Computed values

lanthanum vanadium oxide La2V2O9 in #12 by GGA-PBE -> volume of the conventional unit cell 355.1 Å³, number of formula units Z 2, volume per atom 13.66 Å³
alabandite (manganous sulfide) by HSE06+D3 (remark: D3 may have made this false) -> cell volume 133.8 Å³, number of atoms in the cell 8, volume per atom 16.72 Å³
CsRbGe2I6 in #6 by PET-MAD-S 1.6 (machine-learned potential) -> unit cell volume 445.4 Å³, number of formula units Z 1
Ba2ZnGa in Imm2 by GGA-PBEsol -> cell volume 238.3 Å³, number of formula units Z 2
intermetallic PaUCo2 in #51 by r2SCAN meta-GGA -> volume of the unit cell (8 atoms) 144.0 Å³
zirconium titanium zinc silicide ZrTiZn2Si4 in #99 by r2SCAN+SOC -> volume of the conventional unit cell 120.2 Å³, number of formula units Z 1, volume per atom 15.02 Å³
InSbSe2 in #166 by PET-OMat-S (machine-learned potential) -> unit-cell volume (hexagonal axes) 337.1 Å³, number of formula units Z 3
intermetallic Hf2NbGa in #63 by PET-OMat-S (machine-learned potential) -> conventional cell volume 307.8 Å³, number of formula units Z 4, volume per atom 19.24 Å³
Ti2Nb2Cu3 in P6/mmm by GGA-PBEsol -> unit-cell volume 102.4 Å³, number of formula units Z 1, volume per atom 14.63 Å³
intermetallic SrTaIr in #129 by PET-OMAD-S (machine-learned potential) -> volume of the unit cell (Z = 2) 147.9 Å³
intermetallic BaCu in #194 by r2SCAN+rVV10 -> cell volume (8 atoms) 278.5 Å³, volume per atom 34.81 Å³
2H-silver cobaltite by GGA-PBE -> cell volume (8 atoms) 89.96 Å³, volume per atom 11.25 Å³
strontium calcium nitride SrCaN12 in #22 by HSE06 hybrid DFT -> cell volume V 802.6 Å³, number of formula units Z 4, volume per atom 14.33 Å³
Sr2Pd4Sb3P in P-4m2 by r2SCAN meta-GGA -> cell volume 222.6 Å³, number of formula units Z 1
kappa-phase Hf9Mo4Fe by r2SCAN meta-GGA -> volume of the conventional unit cell (Z = 2) 545.7 Å³
intermetallic SrPd4Sn12 in #204 by r2SCAN+rVV10 -> unit-cell volume 840.1 Å³, number of formula units Z 2
LaPaN2Se in P2/m by r2SCAN+rVV10 -> cell volume V (Z = 2) 194.3 Å³
lithium calcium cerium oxide Li6CaCeO6 in #163 by r2SCAN meta-GGA -> conventional cell volume (28 atoms) 310.0 Å³, volume per atom 11.07 Å³
yttrium zirconium nitride Y4ZrN5 in #87 by GGA-PBEsol -> unit cell volume (Z = 2) 273.2 Å³
potassium rubidium cobalt selenide KRbCo4Se4 in #65 by HSE12s (remark: doubtful) -> volume of the unit cell 462.3 Å³, number of formula units Z 2
hafnium titanium carbide Hf2TiC2 in #12 by r2SCAN meta-GGA -> cell volume V (20 atoms) 280.4 Å³
KGeSiH in #164 by r2SCAN meta-GGA -> unit cell volume (8 atoms) 164.3 Å³
Hg3SeTe2 in #119 by SG4 -> unit cell volume 391.8 Å³, number of formula units Z 2
intermetallic RuRhNiAl3 in #99 by DFT-LDA -> volume of the conventional unit cell (Z = 1) 74.71 Å³